Ni2RuZnC in P4/mmm / DFT-r2SCAN / distance to the convex hull 93 meV/atom / energy of cohesion 4.97 eV atom⁻¹ / DOS at the Fermi level 0.16 per eV per atom / unrenormalised electronic heat capacity coefficient 1.85 mJ/(mol K²) / D_calc 8.81 g/cm³
Ti₂CoNiPt₂Al₂ in P4̄m2 / DFT-r2SCAN / distance to the convex hull 0.0 meV/atom / energy of cohesion 5.52 eV atom⁻¹ / DOS at the Fermi level 0.45 per eV per atom / unrenormalised electronic heat capacity coefficient 8.40 mJ/(mol K²) / D_calc 9.80 g/cm³ / E_form (SOC) -0.855 eV atom⁻¹
ordered YMg₀.₈Zn₀.₂ in P4/mmm / DFT-r2SCAN / distance to the convex hull 5 meV/atom / energy of cohesion 3.05 eV atom⁻¹ / DOS at the Fermi level 0.85 per eV per atom / unrenormalised electronic heat capacity coefficient 4.02 mJ/(mol K²) / D_calc 3.78 g/cm³
Hf3TaB4 in Pm / DFT-r2SCAN / distance to the convex hull 12 meV/atom / energy of cohesion 7.29 eV atom⁻¹ / DOS at the Fermi level 0.34 per eV per atom / unrenormalised electronic heat capacity coefficient 6.48 mJ/(mol K²) / D_calc 12.68 g/cm³ / E_form (SOC) -0.813 eV atom⁻¹
Zr2Nb in C2/m / DFT-r2SCAN / distance to the convex hull 75 meV/atom / energy of cohesion 5.86 eV atom⁻¹ / DOS at the Fermi level 1.26 per eV per atom / unrenormalised electronic heat capacity coefficient 8.91 mJ/(mol K²) / D_calc 7.13 g/cm³
Ca2IrSi2 in P4/mbm / DFT-r2SCAN / distance to the convex hull 102 meV/atom / energy of cohesion 4.82 eV atom⁻¹ / DOS at the Fermi level 0.31 per eV per atom / unrenormalised electronic heat capacity coefficient 3.70 mJ/(mol K²) / D_calc 5.63 g/cm³ / E_form (SOC) -0.691 eV atom⁻¹
Ca2Au2Al6Si3 in I4mm / DFT-r2SCAN / distance to the convex hull 57 meV/atom / energy of cohesion 4.01 eV atom⁻¹ / DOS at the Fermi level 0.29 per eV per atom / unrenormalised electronic heat capacity coefficient 8.8 mJ/(mol K²) / D_calc 4.87 g/cm³ / E_form (SOC) -0.448 eV atom⁻¹
NbMn₄Zn in F4̄3m / DFT-r2SCAN / distance to the convex hull 132 meV/atom / energy of cohesion 3.41 eV atom⁻¹ / DOS at the Fermi level 0.53 per eV per atom / unrenormalised electronic heat capacity coefficient 7.50 mJ/(mol K²) / D_calc 7.74 g/cm³
Mg₂HfFeRh₄ in P4/mmm / DFT-r2SCAN / distance to the convex hull 12 meV/atom / energy of cohesion 5.18 eV atom⁻¹ / DOS at the Fermi level 0.19 per eV per atom / unrenormalised electronic heat capacity coefficient 3.60 mJ/(mol K²) / D_calc 9.71 g/cm³ / E_form (SOC) -0.656 eV atom⁻¹
Ba₂PdAu₃Sn₄ in P4̄m2 / DFT-r2SCAN / distance to the convex hull 5 meV/atom / energy of cohesion 3.81 eV atom⁻¹ / DOS at the Fermi level 0.47 per eV per atom / unrenormalised electronic heat capacity coefficient 11.1 mJ/(mol K²) / D_calc 9.29 g/cm³ / E_form (SOC) -0.674 eV atom⁻¹
La3Ag2Au in P4/mmm / DFT-r2SCAN / distance to the convex hull 26 meV/atom / energy of cohesion 3.95 eV atom⁻¹ / DOS at the Fermi level 0.76 per eV per atom / unrenormalised electronic heat capacity coefficient 10.74 mJ/(mol K²) / D_calc 8.36 g/cm³ / E_form (SOC) -0.462 eV atom⁻¹
Y₆PTe₃Se₂ in C2/m / r2SCAN+rVV10 / distance to the convex hull 9 meV/atom / energy of cohesion 5.38 eV atom⁻¹ / DOS at the Fermi level 0.38 per eV per atom / unrenormalised electronic heat capacity coefficient 10.8 mJ/(mol K²) / D_calc 5.85 g/cm³ / E_form (SOC) -1.832 eV atom⁻¹
CoV₃S₆ in P6₃22 / DFT-r2SCAN / distance to the convex hull 47 meV/atom / energy of cohesion 4.66 eV atom⁻¹ / DOS at the Fermi level 0.44 per eV per atom / unrenormalised electronic heat capacity coefficient 10.3 mJ/(mol K²) / D_calc 4.28 g/cm³
Ag₅Zn₄Ga₂ in C2/m / DFT-r2SCAN / distance to the convex hull 57 meV/atom / energy of cohesion 2.34 eV atom⁻¹ / DOS at the Fermi level 0.24 per eV per atom / unrenormalised electronic heat capacity coefficient 6.4 mJ/(mol K²) / D_calc 8.92 g/cm³
Zr₄TaAl₃ in I4/mcm / DFT-r2SCAN / distance to the convex hull 37 meV/atom / energy of cohesion 5.60 eV atom⁻¹ / DOS at the Fermi level 0.60 per eV per atom / unrenormalised electronic heat capacity coefficient 11.28 mJ/(mol K²) / D_calc 6.53 g/cm³ / E_form (SOC) -0.413 eV atom⁻¹
Ag₃Al₅ in Cm / DFT-r2SCAN / distance to the convex hull 11 meV/atom / energy of cohesion 3.34 eV atom⁻¹ / DOS at the Fermi level 0.22 per eV per atom / unrenormalised electronic heat capacity coefficient 4.16 mJ/(mol K²) / D_calc 5.83 g/cm³